r2SCAN meta-GGA predicts that LaNi₂ (I4₁/amd) has a small-sphere absorption in water over the 400–700 nm range of 12 μm²/μm³ and a small-sphere absorption in water over the 700–1350 nm range of 4.2 μm²/μm³.